First-principles data

La2PrNdO4Se3 (space group Amm2, #38) was studied in r2SCAN, where its EFG tensor eigenvalue Vzz for La equals 8.84 ×10²¹ V/m², its electric field gradient asymmetry η at the lanthanum nucleus equals 0.09, its absolute value of eQV_zz/h at the lanthanum nucleus equals 44.0 MHz and its highest-frequency La NQR line equals 9.43 MHz.
Within r2SCAN, chalcopyrite CuFeS2 is found to have a total magnetic moment per atom of 0.0 μB/atom.
LaSc2NS2 (space group P-3m1, #164) was studied in PBEsol (remark: without LO-TO splitting), where its ω_max(Γ) equals 418 1/cm.
Within r2SCAN+SOC, NbMoNi14 (space group P4/mmm) is found to have a Nb orbital moment for magnetization along the c axis of -0.003 μ_B, a Mo orbital moment for magnetization along the c axis of -0.003 μ_B, an orbital contribution to the Nb magnetic moment with spins oriented along the a axis of -0.001 μ_B and an orbital contribution to the Mo magnetic moment with spins oriented along the a axis of -0.002 μ_B.
Within r2SCAN+rVV10, C5H3BrOS (space group P21/c, #14) is found to have an E(VB) − E(VB−1) of 0.00 eV.
Within SevenNet-l3i5 (machine-learned potential), MgSnO3 (space group R32, #155) is found to have a formation enthalpy of -2.1 eV/atom.
Gd4N2Se3 (space group C2/m, #12) was studied in r2SCAN shifted to the HSE06 gap, where its calculated absorption threshold measured from the band-gap energy equals 0.67 eV, its E_onset (direct absorption, α = 10/μm) equals 3.42 eV, its 589 nm absorption coefficient due to k-conserving transitions equals 0.00 per μm and its photovoltaic efficiency limit of a 0.5 μm film from direct optical transitions equals 8.0 %.
Cs2WF5 (space group P4/mmm, #123) was studied in PBEsol, where its mean atomic volume equals 22 Å^3/atom.
Within BEEF-vdW, WMo8 (space group I4/mmm) (+3.6% biaxial strain in the (100) plane) is found to have a density of states within about 0.2 eV of the Fermi energy of 0.669 states/eV per atom.
BaAg2SnTe4 (space group I222) was studied in r2SCAN+rVV10, where its distance between the nearest silver and tellurium atoms equals 2.72 Å, its distance between the nearest tin and tellurium atoms equals 2.76 Å and its distance between the nearest barium and tellurium atoms equals 3.61 Å.
CaCu2ZrO4 (space group P2/c, #13) was studied in DD-RSH-CAM with spin-orbit coupling, where its calculated DD-RSH-CAM minimum direct gap minus fundamental gap equals 0.10 eV.
Within HSE06+SOC, La3Au3Bi4 (space group I-43d, #220) is found to have an undoped electrical conductivity over relaxation time at room temperature of 0.00045 ×10¹⁸ per Ω m s, an undoped electrical conductivity over relaxation time at 600 K of 0.14 ×10¹⁸ per Ω m s and an undoped electrical conductivity over relaxation time at 900 K of 1.1 ×10¹⁸ per Ω m s.